Calculations on a Va_Si center in orthorhombic ZnSiN2 (Pna2_1, orthorhombic) with r²SCAN with HSE06 band edges (remark: further charges may be stable) yield a transition level above valence band (+4/+3) of 0.71 eV, a transition level below conduction band (+4/+3) of 4.14 eV, a transition level above valence band (+3/+2) of 1.11 eV, a transition level below conduction band (+3/+2) of 3.74 eV, a transition level above valence band (+2/+1) of 1.73 eV and a transition level below conduction band (+2/+1) of 3.12 eV. With r²SCAN+U, we obtain for BiCuCr2O8 (I-4m2) a volume of 13.0 Å³ per atom. With r²SCAN+U, we obtain for monoclinic LaV(PO4)2 (C2, monoclinic) an electrons per atom (filled shells, P 3p) of 1.0, a band centre from the valence band top (filled shells, P 3p) of -6.71 eV, an electrons per atom (filled shells, O 2p) of 5.0 and a band centre from the valence band top (filled shells, O 2p) of -4.43 eV. Calculations on a hexagonal Hf2S(10-12)/monoclinic ScTaO4(11-1) stack with r²SCAN+rVV10 (remark: this method failed a lab check: work of separation) yield a work of separation of 2.52 J/m².